When TiNi5Si (space group P4/mmm) is calculated with DFT-r2SCAN, the E_above_hull is 69 meV atom⁻¹, the cohesive energy is 5.09 eV/atom, the DOS(EF) is 0.19 per eV per atom, the unrenormalized Sommerfeld coefficient γ0 is 3.08 mJ/(mol K²) and the ρ is 7.48 g/cm3. We ran DFT-r2SCAN on Li4RuPdGa2 (space group P-4m2) and found that its E_above_hull is 6 meV atom⁻¹, its cohesive energy is 3.18 eV/atom, its DOS(EF) is 0.30 per eV per atom, its unrenormalized Sommerfeld coefficient γ0 is 5.76 mJ/(mol K²) and its ρ is 5.77 g/cm3. When Au2P2Se6 (space group C2/m) is calculated with r2SCAN+rVV10, the E_above_hull is 25 meV atom⁻¹, the cohesive energy is 3.15 eV/atom, the DOS(EF) is 0.24 per eV per atom, the unrenormalized Sommerfeld coefficient γ0 is 5.7 mJ/(mol K²), the ρ is 6.25 g/cm3 and the formation energy per atom including spin-orbit coupling is -0.048 eV/atom. When Ru3PdAl4 (space group Pmmm) is calculated with DFT-r2SCAN, the E_above_hull is 5 meV atom⁻¹, the cohesive energy is 5.50 eV/atom, the DOS(EF) is 0.44 per eV per atom, the unrenormalized Sommerfeld coefficient γ0 is 8.32 mJ/(mol K²) and the ρ is 8.01 g/cm3. When EuNiN (space group P42/mmc) is calculated with DFT-r2SCAN, the E_above_hull is 0.0 meV atom⁻¹, the cohesive energy is 4.70 eV/atom, the DOS(EF) is 0.89 per eV per atom, the unrenormalized Sommerfeld coefficient γ0 is 6.30 mJ/(mol K²) and the ρ is 8.00 g/cm3. We ran DFT-r2SCAN on YIr4Ge6 (space group I-42m) and found that its E_above_hull is 16 meV atom⁻¹, its cohesive energy is 5.60 eV/atom, its DOS(EF) is 0.21 per eV per atom, its unrenormalized Sommerfeld coefficient γ0 is 5.3 mJ/(mol K²), its ρ is 11 g/cm3 and its formation energy per atom including spin-orbit coupling is -0.505 eV/atom. We ran DFT-r2SCAN on LuRhIn5 (space group P4/mmm) and found that its E_above_hull is 0.0 meV atom⁻¹, its cohesive energy is 3.58 eV/atom, its DOS(EF) is 0.31 per eV per atom, its unrenormalized Sommerfeld coefficient γ0 is 5.04 mJ/(mol K²) and its ρ is 9.05 g/cm3. We ran DFT-r2SCAN on SrCa4Sn15 (space group P4/mmm) and found that its E_above_hull is 60 meV atom⁻¹, its cohesive energy is 3.31 eV/atom, its DOS(EF) is 0.23 per eV per atom, its unrenormalized Sommerfeld coefficient γ0 is 11.0 mJ/(mol K²), its ρ is 6.25 g/cm3 and its formation energy per atom including spin-orbit coupling is -0.358 eV/atom.